DFT results

compound; symmetry; functional; remark; result
AgC2Rb; P4/mmm; rMS-RPBEl; -; "unit cell volume 118.4 Å³; number of formula units Z 1"
Al7Ru; Pmmm; GAM; -; "unit cell volume 118.5 Å³; number of atoms in the cell 8"
Pb3HgSe2Te2; R-3m; r²SCAN+rVV10; -; "unit cell volume (hexagonal axes, Z = 3) 714.8 Å³; volume per atom 29.78 Å³"
GeHf4Pb; I422; r2SCAN; -; "unit cell volume 253.4 Å³; number of formula units Z 2"
KNa2Sc3Se6; Cm; PBEsol; -; "unit cell volume 570.4 Å³; number of atoms in the cell 24; volume per atom 23.77 Å³"
B4CScTi2; P63/mmc; r2SCAN; -; "unit cell volume 151.8 Å³; number of atoms in the cell 16"
N3Nb2V; P-3m1; PET-MAD-S 1.6 (machine-learned potential); -; "unit cell volume 60.42 Å³; number of atoms in the cell 6"
NPSr2Zn; P21/m; r2SCAN; -; unit cell volume (Z = 2) 217.6 Å³
CoHf2V3; R-3m; HSE06; -; unit cell volume (hexagonal axes, Z = 3) 276.5 Å³
OSn2Zr2; P4/mmm; BEEF-vdW; -; "unit cell volume 102.2 Å³; number of formula units Z 1"
Co2Ge2Sn; P-3m1; SCAN; -; unit cell volume (Z = 1) 74.55 Å³
Mo4Pt4Ru4TaW3; Immm; r2SCAN; -; "unit cell volume 479.6 Å³; number of formula units Z 2"
Pt2Pd2In; Immm; HSE06; -; unit cell volume (Z = 2) 158.9 Å³
Ni5Cu3; R-3m; r2SCAN; -; "unit cell volume (hexagonal axes, Z = 3) 259.0 Å³; volume per atom 10.79 Å³"
LiSn3; R-3m; r2SCAN; -; "unit cell volume (hexagonal axes) 717.4 Å³; number of atoms in the cell 24"
MgBe2(PO4)2; C2; r²SCAN+U; -; "unit cell volume 268.3 Å³; number of formula units Z 2"
ZrTi2Ru3; P4/mmm; PET-OMAD-S (machine-learned potential); -; unit cell volume (Z = 1) 90.15 Å³
Al3Ni6Ta2Ti; Immm; HSE06; -; unit cell volume (Z = 2) 309.2 Å³
BiIn4N3; P-43m; r²SCAN+D4; -; "unit cell volume 159.3 Å³; number of atoms in the cell 8"
InIr2Ta; P4/mmm; PBEsol; -; unit cell volume (4 atoms) 65.45 Å³
K2SrLa3Ca6; I4mm; r2SCAN; -; unit cell volume (24 atoms) 1138 Å³
Y2Pt2O7; Fd-3m; r2SCAN; -; "unit cell volume (88 atoms) 1057 Å³; volume per atom 12.01 Å³"
Hf2WPb; P4/mmm; PET-OMat-S (machine-learned potential); doubtful: it relaxed to a cell whose proportions differ from the given one's by over 8%; "unit cell volume (4 atoms) 84.94 Å³; volume per atom 21.24 Å³"
In2MoO3; P-1; r2SCAN; -; unit cell volume (144 atoms) 2350 Å³